Simulation summary

Q: What does MACE-MPA-0 (machine-learned potential) give for orthorhombic Ni3PdFe2Mn2 [Pmmm]?
A: The arithmetic mean of the Voigt and Reuss shear moduli is 81.10 GPa and the aggregate Young's modulus Y (VRH) is 206.6 GPa.